crystal & symmetry & system & functional & remark & result & lab value \\
\hline
gallium zinc tungsten oxide glass (Ga0.46Zn0.37W0.17O1.57) & - & - & r2SCAN+rVV10 & a learned potential made the glass & specific heat capacity in the harmonic approximation at 100 K 0.196 J/g·K; specific heat capacity in the harmonic approximation at 150 K 0.280 J/g·K; specific heat capacity in the harmonic approximation at 200 K 0.343 J/g·K; specific heat capacity in the harmonic approximation at 250 K 0.391 J/g·K; specific heat capacity in the harmonic approximation at 300 K 0.428 J/g·K; specific heat capacity in the harmonic approximation at 400 K 0.476 J/g·K & - \\
amorphous Si oxynitride with 52% N & - & - & r2SCAN+rVV10 & a learned potential made the glass & mean Born effective charge of nitrogen -2.21 e; mean Born effective charge of oxygen -1.86 e; mean Born effective charge of silicon 3.24 e & - \\
RuRhP & F-43m & - & hybrid DFT (HSE06) & - & density of states N(E) averaged over approximately E_F ± 0.2 eV 0.660 states/eV per atom; mean Fermi speed 6.472 10⁵ m/s & - \\
calcium monouranate & Pca2_1 & - & DFT (r2SCAN) & - & mass density 6.60 g/cm3; cohesive energy per atom 6.58 eV/atom & CaUO4 (R-3m): density = 7.45 g/cm³ \\
ZnGaON & Pca2_1 & Ga_Zn, assuming phase equilibrium with the bulk decomposition products & r2SCAN with HSE06 band edges & - & ΔH_f (E_F = E_VBM + E_g/2) -0.57 eV & - \\
CaPdCuGa & R3m & - & DFT (r2SCAN) & - & L* (CIELAB colour) 82; a* value 5; b* 16; C*_ab 16 & - \\
B3NP2 & Imm2 & uniaxial strain ∥ [001]: +3.6% & GFN1-xTB (tight binding) & - & E_strain 13.15 meV/atom; applied uniaxial stress (σ > 0 for tension) 12.14 GPa & - \\
CoAlCl6 & - & Rh_Co in a sheet, substituted fraction x = 1/4 & DFT (LDA) & - & electron affinity 5.6 eV & - \\
BaNiN & P4/mmm & - & DFT (r2SCAN) & - & average Bader charge of Ba 1.30 e; average Bader charge of Ni 0.09 e; average Bader charge of N -1.38 e & - \\
zinc orthoarsenate & P2_1/c & - & DFT (r2SCAN) & - & average vibrational frequency of the zinc atoms 177 cm-1; average vibrational frequency of the arsenic atoms 331 cm-1; average vibrational frequency of the oxygen atoms 466 cm-1 & - \\
Na3PaCl7 & Cm & - & r2SCAN+rVV10 & - & calculated band gap 1.1 eV & - \\
NdSBr & P2_1/c & - & r2SCAN+rVV10 & - & c_V(298 K) 0.276 J/g·K & - \\
InGa3Al2P6 & P3m1 & - & DFT (r2SCAN) & - & softest optical mode frequency at q = 0 (negative if unstable) 45.75 cm-1; average electronic part of the relative permittivity 8.603; isotropically averaged refractive index n(λ → ∞) 2.933 & - \\
P4mm BaTiO3(100) on R-3m Ba3Nb2O8(01-12) & - & - & r2SCAN+rVV10 & - & ideal work of separation 1.30 J m⁻²; d_min (film–substrate) 1.87 Å; dipole potential step across the interface 1.31 eV & - \\
HfCuAuZn & F-43m & - & DFT (r2SCAN) & metallic, and in good metals electrons carry most of the heat & K/G 5.66; longitudinal sound velocity 3.76 km s⁻¹; v_t 1.42 km s⁻¹; Debye velocity 1.61 km s⁻¹; T_Debye 191 K; minimum phonon thermal conductivity 0.58 W/m-K & - \\
KIn(SeO4)2 & R-3 & - & hybrid DFT (HSE06) & - & calculated band gap 4.9 eV & - \\
bismuth trisulfide & C2/m & - & r2SCAN+rVV10 & - & m_h* (DOS) 3.3 m₀; effective density of states at the valence band edge at 300 K 1.5e+20 cm^-3; energy spacing of the two uppermost valence bands 0.06 eV & - \\
4H-carborundum & P6_3mc & N_C–O_C & hybrid DFT (HSE06) & shallow levels aren't counted & most positive stable charge state 3 e; lowest stable charge state q_min -1 e & - \\
ZrO2 & Pca21 & Al on Zr's site & DD-RSH-CAM & - & transition level (+1/-1) above E_v 2.07 eV; transition level (+1/-1) below E_c 4.37 eV & - \\
AgIrF6 & R-3 & (01-12) surface plane, terminated by F over 2 F & DFT (r2SCAN) & - & outward shift δz of outer F atoms with respect to mid-slab 0.06 Å & - \\
β-zirconium oxyphosphate & - & conduction electrons & r2SCAN with spin–orbit coupling & - & peak thermoelectric power factor per relaxation time at 300 K 19 ×10¹⁰ W/(m K² s); peak thermoelectric power factor per relaxation time at 600 K 26 ×10¹⁰ W/(m K² s); peak thermoelectric power factor per relaxation time at 900 K 25 ×10¹⁰ W/(m K² s) & - \\
Zr2Co & I4/mcm & - & hybrid DFT (HSE06) & - & density of states N(E) averaged over approximately E_F ± 0.4 eV 0.724 states/eV per atom & - \\
NbVS2 & Pnma & - & DFT (r2SCAN) & - & average Bader charge of Nb 1.30 e; average Bader charge of V 1.18 e; average Bader charge of S -1.24 e & - \\
gamma-gallium(II) selenide & - & S_Se, 3a site, fractional coordinates 0, 0, 0.29, growth limit where the defect forms most readily & r2SCAN+rVV10 with HSE06 band edges & - & ΔH_f (E_F = E_VBM + E_g/2) 0.06 eV & - \\
K(H3PO4)(H2PO4) & P2_1/c & - & DFT (r2SCAN) & - & energy above the ground-state hull 0.0 meV/atom; cohesive energy per atom 4.42 eV/atom; mass density 2.13 g/cm3 & - \\
W(S1−xTex)2 (x = 0.3635) & R3m & disordered solid solution & hybrid DFT (HSE06) & - & band gap from the valence band maximum to the conduction band edge near k = (0.33, 0.33, 0.5) 1.65 eV; band gap from the valence band maximum to the conduction band edge near k = (0.33, 0.33, 0) 1.68 eV & - \\
MgPbP2 & I-42d & - & DFT-PBEsol & - & average volume per atom 26 Å³ per atom & - \\
Cu4PbSiS4Se2 & Cm & -3.6% (001) biaxial strain & DFT (r2SCAN) & - & average volume per atom 19 Å³ per atom & - \\
beta-gallia & C2/m & C_O–Hf_Ga & DFT (r2SCAN) & the host may rearrange around C_O–Hf_Ga(+2) & pair binding energy (C_O^{+1} + Hf_Ga^{+1} -> (C_O-Hf_Ga)^{+2}, energy cost of separating the pair) -0.49 eV & - \\
TmRh3C & Pm-3m & - & r2SCAN with spin–orbit coupling & The undoped crystal's own electrons and holes change the coefficient by 10 μV/K or more up to 10²⁰ per cm³ at 300 K, up to 10²¹ at 600 K and up to 10²¹ at 900 K, and the second set's often at heavier doping and lower temperature too. Those values, of which some even have their sign reversed, hang on the overlap, and on giving electrons and holes the same relaxation time. r2SCAN can close a real gap. In the DFT code and without spin-orbit coupling, HSE06 gives these bands no gap & Seebeck coefficient at zero doping and 300 K with 1/τ(E) ∝ DOS(E) 20 uV/K; Seebeck coefficient at zero doping and 600 K with 1/τ(E) ∝ DOS(E) 36 uV/K; Seebeck coefficient at zero doping and 900 K with 1/τ(E) ∝ DOS(E) 25 uV/K & - \\
WPd2Pt3 & P2/m & - & DFT (r2SCAN) & - & partial DOS of W 5d states at E_F per eV and W atom 0.94; partial DOS of Pd 4d states at E_F per eV and Pd atom 0.60; partial DOS of Pt 5d states at E_F per eV and Pt atom 0.57 & - \\
hafnium zirconate & Pc & Si_Hf–Ta_Hf, long-range-ordered alloy & DFT (r2SCAN) & some electrons of Si_Hf–Ta_Hf(-2) may be the host's own; some electrons of Si_Hf(-2) may be the host's own & pair binding energy (Si_Hf^{-2} + Ta_Hf^{0} -> (Si_Hf-Ta_Hf)^{-2}, energy cost of separating the pair) 0.29 eV & - \\